DFT results

1. FeCoZnGe (I-4m2): r2SCAN net magnetic moment μ 0.0 μ_B/atom
2. MoVAl6 (P4/mmm): PET-MAD-S 1.6 (machine-learned potential) lowest optical-branch frequency at the BZ center (negative for an imaginary mode) 148.8 1/cm
3. tetragonal Li$_{4}$OI$_{2}$ (I4/mmm): r2SCAN+D3(BJ)-ATM (remark: without LO-TO splitting) highest-frequency Γ mode without LO–TO splitting 590 1/cm
4. (100) perovskite SrTaO$_{2}$N surface, terminated by O over SrTaN: r2SCAN outward displacement of the outermost O atoms relative to the slab centre -0.19 angstrom
5. orthorhombic Ba$_{16}$CaPt$_{7}$O$_{24}$ (barium calcium platinum oxide) (Amm2): HSE06 calculated E$_{g}$ 1.7 eV
6. tetragonal Li$_{2}$CaGeO$_{4}$ (I$\bar{4}$2m): r2SCAN, for one domain at 0 K magnitude of the longitudinal piezoelectric coefficient d$_{33}$ along c 0.0 pC/N
7. monoclinic CoP$_{2}$ (cobalt phosphide) (P2$_{1}$/c), T = 300 K: r2SCAN frequency at which the normalised accumulated lattice thermal conductivity for 100 nm crystallites reaches 50% 183 1/cm, frequency at which the normalised accumulated lattice thermal conductivity for 100 nm crystallites reaches 90% 287 1/cm
8. orthorhombic Y$_{2}$Rh$_{3}$Ir$_{2}$B$_{4}$ (yttrium rhodium iridium boride) (Fmmm): r2SCAN shortest Rh–B distance 2.11 angstrom, shortest Ir–B distance 2.21 angstrom, shortest Y–B distance 2.98 angstrom
9. Se (10$\bar{1}$0)/CaSnF$_{6}$ (01$\bar{1}$2): r2SCAN+rVV10 work of separation W$_{sep}$ 0.25 J/m², shortest nearest-neighbour distance across the interface 2.74 angstrom, interfacial dipole energy -0.35 eV
10. tetragonal PbHgF$_{4}$ (lead mercury fluoride) (I4/mcm): r2SCAN shifted to the HSE06 gap direct optical absorption onset E$_{onset}$ at 1 μm⁻¹ 4.12 eV, calculated absorption onset relative to the band gap 0.73 eV, direct optical absorption onset E$_{onset}$ at 10 μm⁻¹ 4.62 eV, α at 589 nm (direct transitions only) 0.00 per μm, photovoltaic efficiency limit of a 0.5 μm film from direct optical transitions 0.0 %
11. Ca5Ge3 (I4/mcm), electrons: HSE06 + SOC Seebeck coefficient α for a doping density of 1e+18/cm³ at 900 K -36 uV/K, Seebeck coefficient α for a doping density of 1e+19/cm³ at 900 K -37 uV/K, Seebeck coefficient α for a doping density of 1e+20/cm³ at 900 K -44 uV/K, Seebeck coefficient α for a doping density of 1e+21/cm³ at 900 K -58 uV/K
12. orthorhombic Na$_{2}$MnTe$_{2}$ (sodium manganese telluride) (Ibam): r2SCAN + SOC anisotropy constant K 0.16 MJ/m³, MAE 0.15 meV per magnetic atom
13. L12 FePt3 (Pm-3m), (100) surface, ending in 2 Pt over FePt and, on the other side, ending in FePt over 2 Pt: r2SCAN average surface energy 2.24 J/m², average isotropic surface stress (positive = tensile) 2.9 N/m
14. tetragonal Nb-Cr-Ru compound Nb$_{2}$CrRu (P4/mmm): r2SCAN L* value 82, a* 2, b* (CIELAB color) 5, C* 5
15. orthorhombic GeP$_{2}$ (Pbam), self-trapped hole: r2SCAN+rVV10 (remark: no self-trapped carrier was found) trapping energy E$_{trap}$ 0.00 eV
16. ErRh2B2C (I4/mmm): r2SCAN unscreened free-electron (Drude) plasma energy 4.77 eV, minimum unscreened ħω_p over polarizations 4.42 eV, lowest-energy plasmon 14.75 eV, solar absorptance of an opaque sample 45 %, visible light transmission (VLT) through a 10 nm film 25 %, hyperbolic spectral bandwidth Δ(ħω) 0.00 eV
17. amorphous Al47Hf36W17 oxide: r2SCAN+rVV10 (remark: a learned potential made the glass) high-frequency dielectric constant 3.65, ε$_{s}$ 13.8
18. ZrGa2-type TiAl$_{2}$, under 4.5 GPa: LDA density of states N(E) averaged over approximately E$_{F}$ ± 0.2 eV 0.434 states/eV per atom
19. orthorhombic CaPt$_{3}$O$_{6}$ (calcium platinum oxide) (Cmmm): r2SCAN ΔH$_{f}$ -1.2 eV/atom
20. (021) monoclinic Hg$_{3}$TeS$_{2}$ surface (Cc): r2SCAN specific surface energy 0.3 J/m²
21. CrNi15Al4 (P4/mmm): r2SCAN net magnetic moment μ 0.1 μ_B/atom
22. tetragonal Sr$_{2}$MnO$_{3}$Cl (P4/nmm): r2SCAN+U occupation n_3d per Mn atom 5.0, occupied Mn 3d band center relative to the Fermi level -3.97 eV, occupation n_2p per O atom 5.2, occupied O 2p band center relative to the Fermi level -3.03 eV, occupation n_3p per Cl atom 5.7, occupied Cl 3p band center relative to the Fermi level -3.98 eV
23. Mo2Ni6P3 (Pmmn): r2SCAN mean Bader charge on molybdenum atoms 0.87 e, mean Bader charge on nickel atoms 0.03 e, mean Bader charge on phosphorus atoms -0.64 e
24. monoclinic C$_{8}$H$_{4}$Cu$_{3}$N$_{7}$ (C2/c): r2SCAN+rVV10 hole eff. mass (4° from c) 2.7 m_e, m$_{h}$ at 4° to the (100) plane normal 20 m_e, hole eff. mass (b direction) 24 m_e